Calculations on PdAlO2 (R-3m) with DFT (r2SCAN) yield a total magnetic moment per atom of 0.00 μB per atom.
Calculations on MnTlIBr2 (P21/m) with hybrid DFT (HSE06) yield a calculated minimum direct band gap of 3.69 eV and a calculated band-gap energy (incl. SOC) of 3.23 eV.
Calculations on Ga17PtCr4 (F-43m) with DFT (r2SCAN) yield a density of states at the Fermi level with spin-orbit coupling of 0.36 per eV per atom.
Calculations on the GaAg2Ca (10-10) surface (R-3m) (film thickness 6.5 Å) with DFT (LDA) yield an average DOS within approximately ±0.2 eV of the Fermi level of 0.499 states/eV per atom.
Calculations on a neutral rhodium vacancy (V_Rh) in Ga3Rh2Ca3 (Pnma) (Rh-rich conditions) with DFT (r2SCAN) yield an unrelaxed formation energy E_f of 2.48 eV and a change in total magnetization of 0.0 Bohr magnetons.
Calculations on ScCoBi (F-43m) with DFT (r2SCAN) yield a density of states at the Fermi level with spin-orbit coupling of 0.88 per eV per atom.
With DFT (r2SCAN), we obtain for Zn6MoTi (P4/mmm) a 3d orbital population per Ti atom (occupied states) of 3.5, a mean energy of the filled titanium 3d states measured from the Fermi level of -1.26 eV, a 4d orbital population per Mo atom (occupied states) of 6.3, a mean energy of the filled molybdenum 4d states measured from the Fermi level of -1.88 eV, a 3d orbital population per Zn atom (occupied states) of 10 and a mean energy of the filled zinc 3d states measured from the Fermi level of -7.31 eV.
Calculations on electrons as charge carriers in Li4O3H3Br (P21/m) with r2SCAN + SOC yield a Seebeck coefficient at 300 K and a carrier concentration of 1e+18 cm⁻³ of -416 uV/K, a Seebeck coefficient at 300 K and a carrier concentration of 1e+19 cm⁻³ of -225 uV/K and a Seebeck coefficient at 300 K and a carrier concentration of 1e+20 cm⁻³ of -75 uV/K.
With DFT (r2SCAN), we obtain for Ir5Ni5Ba7Rb3O30 (P3m1) a theoretical density of 7.26 g/cm3, a formation energy ΔE_cp relative to the most competing phases of 23 meV atom⁻¹, a cohesion energy of 4.90 eV atom⁻¹ and a density of states at the Fermi level of 0.19 per eV per atom.
Calculations on carbon incorporated on the nitrogen sublattice (C_N) in Si2ON2 (Cmc21) with r2SCAN with HSE06 band edges yield an E(0/1+) - E_VBM of 0.33 eV, an E_CBM - E(0/1+) of 6.28 eV, an E(1-/0) - E_VBM of 2.79 eV and an E_CBM - E(1-/0) of 3.82 eV.
Calculations on electrons as charge carriers in GaInTeO6 (P-31c) with r2SCAN + SOC yield a maximum PF/τ at 300 K of 2.1 ×10¹⁰ W/(m K² s), a maximum PF/τ at 600 K of 5.7 ×10¹⁰ W/(m K² s) and a maximum PF/τ at 900 K of 10 ×10¹⁰ W/(m K² s).
Calculations on SrLiAs (P63/mmc) with DFT-PBEsol yield a m_e* of 0.40 m_e.